Simulation summary

We ran PBE on LaPtAlO [P4/nmm] and found that its net moment is 0.00 μB per atom.
When Tl4Sn2SiO3(PO4)2 [P21, monoclinic] is calculated with r2SCAN+rVV10, the net moment is 0.00 μB per atom.
We ran r2SCAN on K2AuOH [P21/m, monoclinic] and found that its net moment is 0.00 μB per atom.
We ran r2SCAN on CaSn3 [Pm-3m, cubic] and found that its net moment is 0.00 μB per atom.
When CuBr2Cl5 [P2/c, monoclinic] is calculated with r2SCAN+rVV10, the net moment is 0.00 μB per atom.
When LaY2PdAg2 [P4/mmm, tetragonal] is calculated with PBEsol, the net moment is 0.00 μB per atom.
When Rb2Ba4O [C222, orthorhombic] is calculated with r2SCAN+rVV10, the net moment is 0.09 μB per atom.
When LiTiVO4 [Imma, orthorhombic] is calculated with r2SCAN, the net moment is 0.00 μB per atom.
We ran r2SCAN on RbPbF3 [R3m] and found that its net moment is 0.00 μB per atom.
When Ca2ThI6 [P21/m, monoclinic] is calculated with r2SCAN+rVV10, the net moment is 0.00 μB per atom.
When Y2ScH3Te3 [P-62m] is calculated with r2SCAN+rVV10, the net moment is 0.00 μB per atom.
When Li3MnSb2 [P-4m2, tetragonal] is calculated with r2SCAN, the net moment is 0.67 μB per atom.